Computed values

We ran r²SCAN+rVV10 on Zn$_9$Cu$_6$Te$_2$ in P$\bar{4}$m2 and found that its net moment is 0.00 μB/atom.
When Sn$_4$AgCu in C2/c is calculated with DFT-r2SCAN, the mean Bader charge (Cu) is -0.31 e, the mean Bader charge (Ag) is -0.28 e and the mean Bader charge (Sn) is 0.15 e.